Simulation summary

Calculations on Rb2KH3 (Immm) with r2SCAN+rVV10 yield a 4p orbital population per Rb atom (occupied states) of 6.0, a centroid of the occupied Rb 4p PDOS (E_VBM = 0) of -10.40 eV, a 3p orbital population per K atom (occupied states) of 6.0, a centroid of the occupied K 3p PDOS (E_VBM = 0) of -13.10 eV, a 1s orbital population per H atom (occupied states) of 1.6 and a centroid of the occupied H 1s PDOS (E_VBM = 0) of -0.45 eV.
With HSE06, we obtain for K2CoCl4 (P21/c) a maximum absolute site-projected moment within Co spheres of 2.59 μB.
Calculations on a Cl–vacancy defect pair (Cl_S–v_S) in molybdenite (MoS2) (P63/mmc) with HSE06 (remark: Cl_S–v_S(+1) has its parts in two layers; shallow levels aren't counted) yield a most positive stable net charge of 1 e.
Calculations on hole-type charge carriers in barytocalcite BaCa(CO3)2 with r2SCAN + SOC yield a largest ratio of power factor to scattering time at 300 K of 7.5 ×10¹⁰ W/(m K² s), a largest ratio of power factor to scattering time at 600 K of 16 ×10¹⁰ W/(m K² s) and a largest ratio of power factor to scattering time at 900 K of 23 ×10¹⁰ W/(m K² s).
With PBE0, we obtain for an Al–Si defect pair (Al_Ga–Si_Ga) in beta-Ga2O3 (C2/m) a pairing energy for Al_Ga (q = 0) + Si_Ga (q = +1) ⇌ (Al_Ga-Si_Ga) (q = +1) (positive = bound) of 0.00 eV.
Calculations on the (0 0 1) facet of LaAl4 (I4/mmm) (half a plane of La termination above Al) with r²SCAN yield a surface formation energy of 1.0 J m-2.
With r²SCAN, we obtain for the (11-20) surface of Sc3Ru3Ge2B (P-62m) (ending in 2 Ru over Ge2B) a work function of 4.6 eV.
With r2SCAN with HSE06 band edges, we obtain for Ag on the Sb site (Ag_Sb) in α-AgSbS2 (C2/c) (under the most favorable growth conditions for the defect) (remark: further charges may be stable) a defect formation energy of the 0 charge state for E_F at the valence band edge of 1.60 eV and a defect formation energy of the -2 charge state for E_F at the valence band edge of 2.76 eV.
Calculations on MgMn3Rh4 (Pmmm) with r²SCAN yield a 3d orbital population per Mn atom (occupied states) of 5.5, a centroid of the occupied Mn 3d PDOS (E_F = 0) of -2.60 eV, a 4d orbital population per Rh atom (occupied states) of 8.5 and a centroid of the occupied Rh 4d PDOS (E_F = 0) of -2.37 eV.
With r²SCAN, we obtain for CrFeP (Pnma) (remark: may be too low, without LO-TO splitting) a phonon cutoff frequency of 480 1/cm.
With r²SCAN, we obtain for Bi13O20 (I23) a single-crystal elastic constant C11 of 122 GPa, a single-crystal elastic constant C12 of 24.9 GPa and a single-crystal elastic constant C44 of 25.1 GPa.
With r²SCAN, we obtain for Sr2RuTaO6 (C2/m) a volume magnetization μ_0M of 0.093 T and a spin polarization P at the Fermi energy of -100 %.